Ba<sub>5</sub>Ag<sub>2</sub>Au<sub>5</sub> [C2/m, #12] / DFT (r2SCAN) / mean Bader effective charge Q<sub>B</sub> of Ba 1.27 e / mean Bader effective charge Q<sub>B</sub> of Ag -0.49 e / mean Bader effective charge Q<sub>B</sub> of Au -1.07 e